Simulation summary

- Fe$_{6}$GaSn in Fm$\bar{3}$m: r2SCAN unit cell volume 417.0 Å³, number of formula units Z 4
- Nb6Si3S3TeSe2 in P31m: r2SCAN+D3(BJ) unit cell volume 299.8 Å³, number of formula units Z 1
- Nb$_{3}$Co$_{2}$Ga in Fd$\bar{3}$m: r2SCAN unit cell volume (Z = 16) 1432 Å³, volume per atom 14.92 Å³
- RuCoYSi2 in I-4m2: r2SCAN unit cell volume 155.4 Å³, number of formula units Z 2
- HoAlS$_{3}$ in R32: r2SCAN+rVV10 unit cell volume (hexagonal axes) 624.6 Å³, number of atoms in the cell 30, volume per atom 20.82 Å³
- aragonite-type barium carbonate: BLYP unit cell volume 328.2 Å³, number of atoms in the cell 20
- CsYSSe in R3m: PET-OMAD-S (machine-learned potential) unit cell volume (hexagonal axes) 353.9 Å³, number of formula units Z 3, volume per atom 29.49 Å³
- Sr2FeAgO6 in R-3: HSE06 unit cell volume (hexagonal axes, 30 atoms) 362.1 Å³
- Gd$_{2}$Th$_{5}$O$_{13}$ in P1: r2SCAN unit cell volume (20 atoms) 302.2 Å³
- Ti2Ga2Al3Ge in P4mm: r2SCAN unit cell volume (8 atoms) 123.9 Å³
- KCoO$_{2}$ in P4/nmm: B3LYP (remark: not the ground state) unit cell volume (8 atoms) 119.2 Å³, volume per atom 14.90 Å³
- In$_{2}$Al$_{3}$GaAs$_{4}$P$_{2}$ in Cm: r2SCAN unit cell volume 570.9 Å³, number of atoms in the cell 24, volume per atom 23.79 Å³
- HfTa$_{3}$Si$_{2}$ in Fmm2: HSE06 unit cell volume (Z = 4) 397.1 Å³
- bismuth oxyselenide (Bi$_{2}$O$_{2}$Se) in I4/mmm: HSE06 unit cell volume 183.9 Å³, number of atoms in the cell 10
- Na$_{4}$NiSbO$_{6}$ in C2: r2SCAN+U unit cell volume 267.4 Å³, number of atoms in the cell 24, volume per atom 11.14 Å³
- NiO$_{8}$ICl in R3: rVV10 unit cell volume (hexagonal axes, Z = 3) 468.3 Å³
- Sc5As4Se in I4/m: HISS unit cell volume (20 atoms) 406.1 Å³, volume per atom 20.30 Å³
- TiNbCu$_{2}$ in Pmmm: r2SCAN unit cell volume 57.50 Å³, number of formula units Z 1
- emplectite BiCuS$_{2}$: r2SCAN+rVV10 unit cell volume 345.4 Å³, number of formula units Z 4
- BaLaPd$_{2}$As$_{2}$ in P$\bar{3}$m1: r2SCAN unit cell volume 146.0 Å³, number of atoms in the cell 6, volume per atom 24.33 Å³
- Cs$_{2}$TiCl$_{4}$Br$_{2}$ in C2/m: vdW-DF2 unit cell volume (Z = 2) 587.3 Å³, volume per atom 32.63 Å³
- full-Heusler Pd$_{2}$TiSn: r2SCAN unit cell volume (16 atoms) 264.8 Å³
- Th$_{3}$C$_{2}$Cl in P6$_{3}$/mmc: r2SCAN unit cell volume 256.4 Å³, number of atoms in the cell 12
- Fr$_{3}$CsPt$_{2}$H$_{4}$ in Amm2: HSE06 unit cell volume (Z = 2) 564.0 Å³, volume per atom 28.20 Å³
- TaB$_{6}$ in P3m1: r2SCAN unit cell volume (63 atoms) 539.3 Å³
- InTe$_{2}$ in P$\bar{3}$m1: MACE-MPA-0 (machine-learned potential) unit cell volume 92.35 Å³, number of atoms in the cell 3, volume per atom 30.78 Å³
- Ni$_{3}$Zn in I4/mmm: OFR2 unit cell volume 87.12 Å³, number of formula units Z 2
- Mn$_{2}$Fe$_{3}$VO$_{8}$ in Cm: r2SCAN+U unit cell volume (28 atoms) 309.1 Å³
- CsAgC2 in P4/mmm: r2SCAN unit cell volume 121.7 Å³, number of atoms in the cell 4
- ordered CdS$_{0.875}$Se$_{0.125}$ in P2/m: r2SCAN unit cell volume (16 atoms) 330.8 Å³, volume per atom 20.68 Å³
- ZrTaN in P4/nmm: PBEsol unit cell volume (6 atoms) 85.02 Å³
- PtAg$_{3}$ in Pm$\bar{3}$m: HSE06 unit cell volume 67.35 Å³, number of formula units Z 1